Computed values

With r²SCAN+rVV10, we obtain for Bi3Se2S2 (C2/m, monoclinic) a mean Bader charge (Bi) of 1.14 e, a mean Bader charge (Se) of -0.81 e and a mean Bader charge (S) of -0.89 e.
With r²SCAN+U+rVV10, we obtain for CuHAsO4·H2O (P-1) a mean Bader charge (Cu) of 1.33 e, a mean Bader charge (H) of 0.65 e, a mean Bader charge (As) of 2.84 e and a mean Bader charge (O) of -1.22 e.
With DFT (r2SCAN), we obtain for CrMnNi2 (I-4m2, tetragonal) a mean Bader charge (Cr) of 0.63 e, a mean Bader charge (Mn) of 0.38 e and a mean Bader charge (Ni) of -0.51 e.
With DFT (r2SCAN), we obtain for Y2CuGa3 (P3m1) a mean Bader charge (Y) of 1.62 e, a mean Bader charge (Cu) of -0.83 e and a mean Bader charge (Ga) of -0.80 e.
With r²SCAN+rVV10, we obtain for BaBi2CuS4 (Cmcm, orthorhombic) a mean Bader charge (Ba) of 1.49 e, a mean Bader charge (Bi) of 1.16 e, a mean Bader charge (Cu) of 0.46 e and a mean Bader charge (S) of -1.07 e.
Calculations on C10H10O3 (P-1, triclinic) with r²SCAN+rVV10 yield a mean Bader charge (C) of 0.24 e, a mean Bader charge (H) of 0.12 e and a mean Bader charge (O) of -1.22 e.
With r²SCAN+rVV10, we obtain for (Cl3)(AsF6) (P21/c, monoclinic) a mean Bader charge (As) of 3.26 e, a mean Bader charge (Cl) of 0.28 e and a mean Bader charge (F) of -0.68 e.
Calculations on C16H11Cl2CuN3O2 (P-1, triclinic) with r²SCAN+rVV10 yield a mean Bader charge (Cu) of 1.06 e, a mean Bader charge (C) of 0.28 e, a mean Bader charge (O) of -1.19 e, a mean Bader charge (N) of -1.01 e, a mean Bader charge (H) of 0.10 e and a mean Bader charge (Cl) of -0.63 e.
With DFT (r2SCAN), we obtain for Pd3Ag (Imm2, orthorhombic) a mean Bader charge (Pd) of -0.05 e and a mean Bader charge (Ag) of 0.16 e.
With r²SCAN+U, we obtain for PbAcCu2F8 (I-4, tetragonal) a mean Bader charge (Pb) of 1.64 e, a mean Bader charge (Cu) of 1.12 e, a mean Bader charge (Ac) of 2.50 e and a mean Bader charge (F) of -0.80 e.
Calculations on Hf3Pt12Al (P4/mmm, tetragonal) with DFT (r2SCAN) yield a mean Bader charge (Hf) of 2.00 e, a mean Bader charge (Pt) of -0.67 e and a mean Bader charge (Al) of 2.08 e.
Calculations on HgAt3 (C2) with r²SCAN+rVV10 yield a mean Bader charge (Hg) of 0.29 e and a mean Bader charge (At) of -0.10 e.
Calculations on BiSbO3 (Pnnm, orthorhombic) with r²SCAN+rVV10 yield a mean Bader charge (Bi) of 1.85 e, a mean Bader charge (Sb) of 1.92 e and a mean Bader charge (O) of -1.26 e.
Calculations on Mo2CrGa (Ama2) with DFT (r2SCAN) yield a mean Bader charge (Mo) of -0.01 e, a mean Bader charge (Cr) of 0.41 e and a mean Bader charge (Ga) of -0.38 e.
With DFT (r2SCAN), we obtain for Rb2Cd(SeO3)2 (R-3m, rhombohedral) a mean Bader charge (Rb) of 0.88 e, a mean Bader charge (Cd) of 1.36 e, a mean Bader charge (Se) of 1.97 e and a mean Bader charge (O) of -1.18 e.
With DFT (r2SCAN), we obtain for Sc3MnGa3 (C2/m, monoclinic) a mean Bader charge (Sc) of 1.50 e, a mean Bader charge (Mn) of -0.18 e and a mean Bader charge (Ga) of -1.44 e.